DFT results

MgTiB2O6 (space group R-3, #148) by r²SCAN → enthalpy of formation -2.92 eV atom⁻¹
Na3InP2O8(111) slab (space group C2/m, #12), outermost layer half a plane of Na, subsurface O, from the bulk band edges by r²SCAN → surface electron affinity χ 2.17 eV